ScTiRu₂ (110) (space group #225), ScTiRu₂ termination above ScTiRu₂ / DFT (r2SCAN) / half the trace of the surface stress tensor (tensile positive) 2.3 N/m
ZrTaC₂ (0001) (space group #166), a half layer of Zr termination above C / DFT (r2SCAN) / half the trace of the surface stress tensor (tensile positive) 1.9 N/m